DFT results

orthorhombic CoPt2Ni (#47) / revPBE / net magnetic moment: 3.30 μB per formula unit
monoclinic K2Sc3Zr6O4N8 (#8) / r²SCAN / net magnetic moment: 0.00 μB per formula unit
tetragonal Fe3GeN (#140) / r²SCAN / net magnetic moment: 0.00 μB per formula unit
rhombohedral La4ScTe5 (#166) / r2SCAN+rVV10 / net magnetic moment: 0.00 μB per formula unit
BeGa2S4 (I-4) / r2SCAN+rVV10 / net magnetic moment: 0.00 μB per formula unit
NaDy2TaO6 (R3) / r2SCAN+rVV10 (remark: 4f moments left out) / net magnetic moment: 0.00 μB per formula unit
cubic MgSn3Sb4 (#221) / r²SCAN / net magnetic moment: 0.00 μB per formula unit
monoclinic GaFeTa2O8 (#8) / PBEsol (remark: another spin order may be lower) / net magnetic moment: 5.00 μB per formula unit
orthorhombic CsCoO2 (#19) / r2SCAN+U / net magnetic moment: 0.00 μB per formula unit
monoclinic InTi5Te8 (#12) / r2SCAN+rVV10 / net magnetic moment: 4.23 μB per formula unit
rhombohedral KSnF3 (#161) / rev-vdW-DF2 / net magnetic moment: 0.00 μB per formula unit
orthorhombic Pd2NiF6 (#64) / r²SCAN (remark: another spin order may be lower) / net magnetic moment: 2.00 μB per formula unit